According to r²SCAN+rVV10 shifted to the HSE06 gap, C19H19FeN (P21) has a refractive index for 589 nm light polarised parallel to the b-axis of 1.75, a refractive index at 589 nm in a direction 33° from the a axis of 1.75 and a refractive index (589 nm, 30° from c) of 1.88. According to r²SCAN, SrGaPO (P63mc) has an energy offset between the first and second valence bands of 0.00 eV.